Computed values

compound	symmetry	functional	result
trigonal Zn2STe	P3m1, No. 156	PET-OMat-S (machine-learned potential)	cell volume 297.1 Å³; number of formula units Z 3; volume per atom 24.76 Å³
cubic InIr4Sb12	Im-3, No. 204	r²SCAN	cell volume (34 atoms) 825.2 Å³
HfSi2O6	C222	MACE-MPA-0 (machine-learned potential)	cell volume (Z = 2) 307.6 Å³
trigonal Hg2CaF6	P-31m, No. 162	r²SCAN	cell volume 142.8 Å³; number of atoms in the cell 9